DFT results

tetragonal TaRh(101) surface (P4/mmm, tetragonal), slab thickness = 18.2 Å by DFT-HSE06 => density of states within about 0.2 eV of the Fermi energy 0.593 states/eV per atom
Ni2CuAl4 (R3m) by DFT-PBEsol => volume 13 Å³ per atom
cubic ScPtCoIn (F-43m, cubic) by DFT-r2SCAN => volume 17 Å³ per atom
cubic Nb4Pt4In3Ga (P-43m, cubic) by evGW0 from r2SCAN => minimum direct band gap (evGW0) 0.90 eV
monoclinic CuMnSnTe3 (P21/m, monoclinic) by r2SCAN+rVV10 => saturation magnetic polarisation Js 0.31 T, Fermi-level spin polarization 56 %
monoclinic Ta3Ir3Bi2 (Cm, monoclinic) by r2SCAN+rVV10 => mass per unit volume 15.45 g/cc, energy above the convex hull of competing phases 45 meV per atom, crystal binding energy relative to isolated atoms 7.05 eV/atom, electronic density of states at the Fermi level N(EF) 0.56 per eV per atom
orthorhombic MgZn3Se3Te (Imm2, orthorhombic) by DFT-r2SCAN => ΔHf -0.9 eV/atom
tetragonal Ba5SrZn2 (I4/mmm, tetragonal) by DFT-HSE06 => volume 49 Å³ per atom
lithium niobite (LiNbO2), neutral missing oxygen atom (VO), O-rich regime by DFT-r2SCAN => unrelaxed defect formation energy 6.09 eV, total magnetic moment change ΔM 0.0 Bohr magnetons
MgCu2SiSe4 (Pmn21), +1% uniaxial strain along [010] by DFT-PBEsol => electron effective mass 0.12 m0
BeRe2O8 (P-3m1) by r2SCAN+rVV10 => shortest Re–O distance 1.72 Å, shortest Be–O distance 1.81 Å
cubic Pt2Ga2O7 (Fd-3m, cubic) by DFT-r2SCAN => elastic stiffness constant C11 446 GPa, elastic stiffness constant C12 115 GPa, elastic stiffness constant C44 72.5 GPa